Computed values

With r2SCAN, we obtain for W2Mo2Mn (space group Cmme) a conventional cell volume of 2486 Å³ and a number of atoms in the cell of 160.

Calculations on PdSnSi22O48 (space group C2/m, monoclinic) with r2SCAN0 yield a unit cell volume of 1136 Å³ and a number of atoms in the cell of 144.

Calculations on silver with SCAN yield a unit cell volume of 68.08 Å³ and a number of atoms in the cell of 4.

Calculations on MgPbSe2 (space group R-3m, rhombohedral) with MACE-MPA-0 (machine-learned potential) yield a unit cell volume (hexagonal axes, Z = 3) of 305.6 Å³.

Calculations on CsVCl6 (space group C2/m, monoclinic) with r2SCAN yield a unit cell volume (16 atoms) of 496.2 Å³ and a volume per atom of 31.02 Å³.

Calculations on Li2PbThBr8 (space group P-1, triclinic) with r2SCAN+rVV10 yield a cell volume of 388.0 Å³, a number of formula units Z of 1 and a volume per atom of 32.33 Å³.

Calculations on BaCu3O4 (space group Cmmm) with r2SCAN yield a unit-cell volume (Z = 2) of 239.0 Å³.

With mBEEF, we obtain for Ca2CdO3 (space group P-3m1, trigonal) a volume of the unit cell (6 atoms) of 83.71 Å³.

Calculations on Mg2MnPd3 (space group P-3m1) with SevenNet-l3i5 (machine-learned potential) (remark: not the ground state) yield a cell volume V of 189.7 Å³, a number of atoms in the cell of 12 and a volume per atom of 15.81 Å³.

With r2SCAN, we obtain for PdCu2Zn8 (space group Imm2, orthorhombic) a conventional cell volume of 304.0 Å³, a number of formula units Z of 2 and a volume per atom of 13.82 Å³.

Calculations on In2GaAs3 (space group I4/mmm, tetragonal) with PET-MAD-S 1.6 (machine-learned potential) yield a unit cell volume of 260.4 Å³ and a number of atoms in the cell of 12.

Calculations on copper aluminum disulfide (space group P6_3/mmc, hexagonal) with HSE06 yield a volume of the unit cell (8 atoms) of 148.8 Å³.

Calculations on MgLaIrGe2 (space group I-4m2, tetragonal) with PBEsol yield a volume of the unit cell of 192.1 Å³ and a number of atoms in the cell of 10.

With PBEsol, we obtain for Ge6S2SeTe3 (space group C2/m, monoclinic) a unit cell volume (24 atoms) of 543.9 Å³ and a volume per atom of 22.66 Å³.

With MACE-MPA-0 (machine-learned potential), we obtain for BaMgBiH (space group P3m1, trigonal) a unit cell volume (4 atoms) of 109.6 Å³ and a volume per atom of 27.41 Å³.

With PBE, we obtain for Cu2MgSiS4 (space group Pmn21) a cell volume V of 305.0 Å³, a number of atoms in the cell of 16 and a volume per atom of 19.06 Å³.